[r²SCAN] LiNb3O8 [C2/c]: cell volume = 551.8 Å³, number of formula units Z = 4, volume per atom = 11.50 Å³
[MACE-MPA-0 (machine-learned potential)] AlSc2N3 [P-3m1, no. 164]: unit cell volume = 63.04 Å³, number of formula units Z = 1
[rev-vdW-DF2] Sn3CuO4 [I4mm, no. 107] (remark: doubtful): conventional cell volume (16 atoms) = 278.9 Å³, volume per atom = 17.43 Å³
[r²SCAN] Rh3GdSe [Pm-3m, no. 221]: unit cell volume (Z = 1) = 96.70 Å³